Al1 In2 N4 Sc1 (C2/m)
functional: r2SCAN
mass per unit volume: 6.594 g cm⁻³
⟨d_NN⟩: 2.176 Å
lattice constant a: 10.49 Å
lattice constant b: 3.171 Å
c: 5.497 Å
lattice parameter β (conventional cell): 100.1 degrees